Computed values

We ran r2SCAN on tetragonal NdMn2Si2 (I4/mmm, No. 139) and found that its principal component of the electric field gradient at the manganese site is -0.03 ×10²¹ V/m², its principal component of the electric field gradient at the silicon site is 2.69 ×10²¹ V/m² and its quadrupole asymmetry parameter for silicon is 0.00. We ran r2SCAN+rVV10 on orthorhombic Rb2EuI4 (Pbam, No. 55) and found that its principal component of the electric field gradient at the rubidium site is -2.07 ×10²¹ V/m², its quadrupole asymmetry parameter for rubidium is 0.89, its unsigned quadrupole coupling constant (QCC) of Rb is 6.69 MHz, its highest Rb NQR frequency is 3.76 MHz, its principal component of the electric field gradient at the europium site is -6.48 ×10²¹ V/m² and its quadrupole asymmetry parameter for europium is 0.79.